Simulation summary

1. VGaO3 (space group P63/mmc, No. 194): r2SCAN+U (remark: has imaginary modes) min. phonon freq. (imag. as negative) -133 cm⁻¹, high-frequency edge of the phonon DOS 747 cm⁻¹, highest zone-centre LO frequency 735 cm⁻¹
2. AgSr2Si2 (space group C2/m, No. 12): r²SCAN principal EFG component V_zz at the Ag site 18.6 ×10²¹ V/m², asymmetry parameter η of the Ag EFG tensor 0.13
3. WMoTi2Ge4Si4 (space group C222, No. 21): r²SCAN mean nearest-neighbour (NN) distance of molybdenum for a coordination number of 10 2.715 Å
4. IrZr3S (space group Cmcm, No. 63): r²SCAN DOS at the Fermi level 0.39 per eV per atom
5. rock-salt tin(II) selenide, valence-band holes: r2SCAN + SOC (remark: The undoped crystal's own electrons and holes change the coefficient by 10 μV/K or more up to 10¹⁸ per cm³ at 300 K, up to 10¹⁹ at 600 K and up to 10²⁰ at 900 K, and the second set's often at heavier doping and lower temperature too. Those values, of which some even have their sign reversed, hang on the gap, and on giving electrons and holes the same relaxation time. r2SCAN usually makes a gap too narrow. HSE06 gives these bands a gap of 0.20 eV) Seebeck coefficient (1e+18 cm⁻³ doping, 300 K) 166 uV/K, Seebeck coefficient (1e+19 cm⁻³ doping, 300 K) 268 uV/K, Seebeck coefficient (1e+20 cm⁻³ doping, 300 K) 98 uV/K, Seebeck coefficient (1e+21 cm⁻³ doping, 300 K) 45 uV/K
6. Cu2HgSiTe2S2 (space group C2), Fe on Cu's site, in the growth that favours it most: r2SCAN with HSE06 band edges defect formation energy at mid-gap 0.63 eV
7. Cu7Cr (space group Fm-3m, No. 225): HSE calculated band gap E_g 0.00 eV
8. AlGaTe3 (space group Cc, No. 9), Si replacing Ga (Si_{Ga}): r2SCAN+rVV10 with HSE06 band edges (remark: further charges may be stable) E_CBM - E(-/+) 0.34 eV
9. ThCr2Si2-type Fe2TbGe2 (space group I4/mmm, No. 139), (100) surface plane, film thickness 7.9 Å: BEEF-vdW magnetization M 1.78 μB/atom
10. CrScBi2O6 (space group P21/c, No. 14): r2SCAN+U B/G 2.22, longitudinal sound velocity 5.88 km/s, shear wave velocity 3.12 km/s, Debye sound velocity v_D 3.48 km/s, Debye temperature (Θ_D) 449 K, glass limit of κ_lat 1.3 W/(m K)
11. CePrH2Cl4 (space group P-6m2): r2SCAN+rVV10 shifted to the HSE06 gap (remark: 4f levels left out) photon energy at which the direct absorption coefficient reaches 1 μm⁻¹ 4.34 eV, calculated absorption onset energy minus bandgap 0.02 eV, optical absorption coefficient for vertical transitions at a wavelength of 589 nm 0.00 per μm, photovoltaic efficiency limit of a 0.5 μm film from direct optical transitions 0.0 %
12. hexagonal lithium manganese borate, at a temperature of 600 K: r2SCAN+U ω at 50% κ_ph accumulation (100 nm grains) 86 cm⁻¹, ω at 90% κ_ph accumulation (100 nm grains) 257 cm⁻¹